Bi4Mg5Ca (P-3m1, trigonal), at 300 K | r2SCAN+rVV10 | lattice thermal conductivity (a) 1.4 W/(m K) | lattice thermal conductivity (b) 1.4 W/(m K) | lattice thermal conductivity (c) 1.6 W/(m K)